At the PBE level, Nb2SiC (P4/mmm) shows a unit-cell volume of 56.77 Å³ and a number of formula units Z of 1.
At the r2SCAN level, Ni2SnSb3As2 (P-1) shows a unit-cell volume (Z = 2) of 350.9 Å³.